Computed values

With DFT (r2SCAN), we obtain for BaMgIn (space group P4/nmm) a cell volume V (6 atoms) of 206.9 Å³ and a volume per atom of 34.49 Å³.
Calculations on HfTiMn4 (space group Cmc2_1) with DFT (r2SCAN) yield a cell volume V (24 atoms) of 363.8 Å³.
With SevenNet-l3i5 (machine-learned potential), we obtain for ScGaAl2N4 (space group Cm) a cell volume V of 379.2 Å³ and a number of formula units Z of 4.
Calculations on VNi4Pt6Au3 (space group P4/mmm) with DFT (r2SCAN) yield a cell volume V (14 atoms) of 200.6 Å³ and a volume per atom of 14.33 Å³.
Calculations on Sn3S2Se3Te (space group Cm) with PBE+D3(BJ) yield a cell volume V of 463.6 Å³, a number of formula units Z of 2 and a volume per atom of 25.75 Å³.
Calculations on Sr3GeO4(O2) (space group Pbcn) with DFT (r2SCAN) yield a cell volume V of 596.4 Å³, a number of formula units Z of 4 and a volume per atom of 14.91 Å³.
With DFT (r2SCAN), we obtain for KAg4Sb2 (space group R-3m) a cell volume V (hexagonal axes, 21 atoms) of 529.2 Å³ and a volume per atom of 25.20 Å³.
With DFT (r2SCAN), we obtain for Zr2As3PS12 (space group Pm) a cell volume V (Z = 1) of 485.4 Å³.
Calculations on Ir2B (space group P6_3/mmc) with rev-vdW-DF2 yield a cell volume V of 71.52 Å³, a number of atoms in the cell of 6 and a volume per atom of 11.92 Å³.
Calculations on Ba2Au2HfS5 (space group C2/m) with r2SCAN+rVV10 (remark: doubtful: this method may have relaxed the cell to another structure than the given one) yield a cell volume V of 465.6 Å³, a number of formula units Z of 2 and a volume per atom of 23.28 Å³.
With DFT (LDA), we obtain for GaB4P5 (space group R3m) a cell volume V (hexagonal axes) of 382.4 Å³ and a number of atoms in the cell of 30.
Calculations on Au4Al3 (space group I4/mmm) with HISS yield a cell volume V of 227.9 Å³ and a number of atoms in the cell of 14.
With DFT (r2SCAN), we obtain for La8Co2Ni (space group Cm) a cell volume V of 658.2 Å³ and a number of formula units Z of 2.
Calculations on FeCo2Pd (space group Pmmm) with DFT-PBEsol yield a cell volume V (Z = 1) of 47.31 Å³.
Calculations on SiSe2 (space group P-3m1) with SevenNet-0+D3(BJ) (machine-learned potential) yield a cell volume V (3 atoms) of 65.49 Å³ and a volume per atom of 21.83 Å³.
Calculations on LiAlF4 (space group C2/c) with DFT (r2SCAN) yield a cell volume V (24 atoms) of 281.3 Å³ and a volume per atom of 11.72 Å³.
Calculations on Nb5Pb (space group Cmmm) with DFT (r2SCAN) yield a cell volume V of 226.5 Å³, a number of formula units Z of 2 and a volume per atom of 18.87 Å³.
With DFT-PBEsol, we obtain for CaFePC (space group P4/nmm) a cell volume V (8 atoms) of 112.0 Å³ and a volume per atom of 14.00 Å³.
With DFT-PBE, we obtain for Cd7Ge (space group P4/mmm) a cell volume V (Z = 1) of 182.6 Å³.
With DFT (r2SCAN), we obtain for Tb3Ni6Sn5 (space group Immm) a cell volume V (Z = 2) of 509.6 Å³ and a volume per atom of 18.20 Å³.
With DFT-PBEsol, we obtain for Al2S3 (space group Cc) (remark: doubtful) a cell volume V of 424.6 Å³ and a number of formula units Z of 4.
Calculations on MgInNO (space group Pmc2_1) with hybrid DFT (HSE06) yield a cell volume V of 111.0 Å³ and a number of atoms in the cell of 8.
With DFT (r2SCAN), we obtain for NbMo (space group Cmmm) a cell volume V of 66.74 Å³ and a number of formula units Z of 2.
With DFT (r2SCAN), we obtain for Ag8Nb(BC4N4)7(CN)4 (space group R3) a cell volume V (hexagonal axes) of 4548 Å³ and a number of atoms in the cell of 240.
Calculations on LaGd2FeC (space group Pnma) with DFT-PBE yield a cell volume V of 445.6 Å³, a number of formula units Z of 4 and a volume per atom of 22.28 Å³.
With DFT (r2SCAN), we obtain for Ag3InGa2Se6 (space group C2/m) a cell volume V of 505.8 Å³ and a number of atoms in the cell of 24.
Calculations on InAlGaAs2Sb (space group Cm) with r2SCAN+SOC yield a cell volume V (Z = 4) of 642.8 Å³.
With MACE-MPA-0+D3(BJ) (machine-learned potential), we obtain for Sr6SnGeO2 (space group Fm-3m) a cell volume V of 1028 Å³ and a number of formula units Z of 4.
Calculations on LiNbO3 (space group P4mm) with DFT (r2SCAN) yield a cell volume V of 62.65 Å³ and a number of formula units Z of 1.
With r2SCAN+rVV10, we obtain for CsPbAs (space group R3m) a cell volume V (hexagonal axes, Z = 3) of 332.6 Å³.
With PBE+D4, we obtain for AlBN2 (space group P3m1) a cell volume V (Z = 1) of 32.95 Å³ and a volume per atom of 8.238 Å³.
With DFT (LDA), we obtain for MgHg3S4 (space group R3m) a cell volume V (hexagonal axes) of 578.3 Å³ and a number of formula units Z of 3.